- weberite-type La3NbO7 (space group Pnma): r2SCAN isochoric heat capacity (50 K) 46 J/(mol K), isochoric heat capacity (100 K) 109 J/(mol K), isochoric heat capacity (200 K) 189 J/(mol K), isochoric heat capacity (298 K) 226 J/(mol K), isochoric heat capacity (600 K) 260 J/(mol K), isochoric heat capacity (1000 K) 268 J/(mol K)
- Na5Tb4Si4O16F (space group I-4): r2SCAN isochoric heat capacity (50 K) 96 J/(mol K), isochoric heat capacity (100 K) 261 J/(mol K), isochoric heat capacity (200 K) 453 J/(mol K), isochoric heat capacity (298 K) 555 J/(mol K), isochoric heat capacity (600 K) 678 J/(mol K), isochoric heat capacity (1000 K) 720 J/(mol K)
- lead-tin yellow type I (Pb2SnO4) (space group P4_2/mbc): r2SCAN isochoric heat capacity (50 K) 43.4 J/(mol K), isochoric heat capacity (100 K) 76.3 J/(mol K), isochoric heat capacity (200 K) 121.1 J/(mol K), isochoric heat capacity (298 K) 143.5 J/(mol K), isochoric heat capacity (600 K) 165.2 J/(mol K), isochoric heat capacity (1000 K) 171.5 J/(mol K)
- Sr2MnAs2 (space group Ibam): r2SCAN+rVV10 isochoric heat capacity (50 K) 48.0 J/(mol K), isochoric heat capacity (100 K) 91.5 J/(mol K), isochoric heat capacity (200 K) 114.5 J/(mol K), isochoric heat capacity (298 K) 120.0 J/(mol K), isochoric heat capacity (600 K) 123.5 J/(mol K), isochoric heat capacity (1000 K) 124.5 J/(mol K)
- CuNb(PO4)2 (space group P2_1/m): r2SCAN isochoric heat capacity (50 K) 34 J/(mol K), isochoric heat capacity (100 K) 83 J/(mol K), isochoric heat capacity (200 K) 154 J/(mol K), isochoric heat capacity (298 K) 198 J/(mol K), isochoric heat capacity (600 K) 260 J/(mol K), isochoric heat capacity (1000 K) 283 J/(mol K)
- YScO3 (space group Ibca): r2SCAN isochoric heat capacity (50 K) 8.5 J/(mol K), isochoric heat capacity (100 K) 34.0 J/(mol K), isochoric heat capacity (200 K) 77.0 J/(mol K), isochoric heat capacity (298 K) 98.0 J/(mol K), isochoric heat capacity (600 K) 117.0 J/(mol K), isochoric heat capacity (1000 K) 122.0 J/(mol K)
- PdPt2F9 (space group C2): r2SCAN isochoric heat capacity (50 K) 65 J/(mol K), isochoric heat capacity (100 K) 136 J/(mol K), isochoric heat capacity (200 K) 215 J/(mol K), isochoric heat capacity (298 K) 251 J/(mol K), isochoric heat capacity (600 K) 286 J/(mol K), isochoric heat capacity (1000 K) 294 J/(mol K)
- CoPtF6 (space group R-3): r2SCAN+U isochoric heat capacity (50 K) 30.4 J/(mol K), isochoric heat capacity (100 K) 76.8 J/(mol K), isochoric heat capacity (200 K) 135.2 J/(mol K), isochoric heat capacity (298 K) 162.4 J/(mol K), isochoric heat capacity (600 K) 188.8 J/(mol K), isochoric heat capacity (1000 K) 195.2 J/(mol K)